Simulation summary

LDA run on tetragonal TiNbCo4Al2 (space group No. 115), neutral Va_Nb, periodic cell with 32 atoms finished: density of states within about 0.4 eV of the Fermi level = 0.781 states/eV per atom
r²SCAN run on Ruddlesden-Popper Ba3Zr2S7 (space group No. 139) (remark: no self-trapped carrier was found) finished: electron self-trapping energy = 0.00 eV, self-trapping energy of an electron on a metal or metalloid = 0.00 eV
r²SCAN run on tetragonal CrPt6Sb (space group No. 123) finished: bulk modulus = 220 GPa
r²SCAN run on Zr3Ni on amorphous HfO2 (remark: a learned potential made the glass) finished: work function of the parted electrode = 3.37 eV, unrelaxed work of separation = 3.44 J/m²
r²SCAN run on AlN, diffusion of the Ga_Al-Va_Al complex, wurtzite, charge state -3 (remark: this method missed its lab check) finished: migration barrier (within the (0 0 1) plane) = 2.22 eV
r2SCAN with HSE06's shift run on B2O3/Al2O3-doped SiO2 glass (17.5 mol% B2O3 and 3 mol% Al2O3) (remark: a learned potential made the glass) finished: calculated Tauc gap = 7.925 eV, refractive index at 633 nm = 1.470
r2SCAN+U shifted to the HSE06 gap run on monoclinic Cs2SrV3F12 (space group No. 12) finished: calculated onset above band gap = 0.00 eV, onset of direct absorption at 10 per μm = 1.07 eV, direct absorption at 589 nm = 0.00 per μm, efficiency of an ideal solar cell 0.5 μm thick by direct absorption = 13.6 %
SevenNet-l3i5 (machine-learned potential) run on hexagonal Sc3RuIr2Ga3 (space group No. 189) finished: elastic constant C44 = 24.12 GPa, Poisson's ratio (Hill average) = 0.412, longitudinal speed of sound in a polycrystal = 4.351 km/s, transverse speed of sound in a polycrystal = 1.680 km/s, elastic Debye temperature = 222.3 K
HSE06 run on hexagonal In2AlAs3(10-10) surface (space group No. 186), 3.6 Å thick film finished: mean distance to the nearest neighbour = 2.504 Å, distance between the film's outermost nuclei = 2.236 Å, shortest distance between two atoms = 2.404 Å
r²SCAN run on tetragonal Ca2Cu3ZnSi4 (space group No. 115) finished: shear modulus = 48.9 GPa, Young's modulus = 125 GPa, Poisson ratio = 0.28, density = 4.58 g/cm³, hydrostatic bulk modulus = 93.3 GPa, universal anisotropy index = 0.33
r²SCAN run on Sr2CoGaN (space group P4/mmm) finished: colour CIELAB (L*) = 69, colour CIELAB (a*) = -4, colour CIELAB (b*) = -1, colour CIELAB (C*) = 4
r2SCAN+rVV10 run on trigonal La6Co2Ni (space group No. 162) finished: elastic constant (C11) = 42.3 GPa, elastic constant (C12) = 18.1 GPa, elastic constant (C13) = 12.0 GPa, elastic constant (C33) = 28.3 GPa, elastic constant (C44) = 4.0 GPa, elastic constant (C15) = 2.4 GPa